First-principles data

With r²SCAN, we obtain for LaPd<sub>2</sub>AsP in P4/nmm (remark: metallic, and in good metals electrons carry most of the heat) a bulk modulus divided by modulus of rigidity of 2.90, a longitudinal elastic wave velocity (v<sub>l</sub>) of 4.74 km/s, a shear-wave speed c<sub>s</sub> of 2.30 km/s, a mean acoustic wave velocity of 2.59 km/s, a Debye temperature of 290 K and a theoretical minimum κ<sub>L</sub> of 0.73 W/(m K). With r²SCAN, we obtain for intermetallic Sc<sub>2</sub>PtSn<sub>2</sub> in C2/m (remark: metallic, and in good metals electrons carry most of the heat) a bulk modulus divided by modulus of rigidity of 2.58, a longitudinal elastic wave velocity (v<sub>l</sub>) of 4.26 km/s, a shear-wave speed c<sub>s</sub> of 2.15 km/s, a mean acoustic wave velocity of 2.41 km/s, a Debye temperature of 258 K and a theoretical minimum κ<sub>L</sub> of 0.61 W/(m K).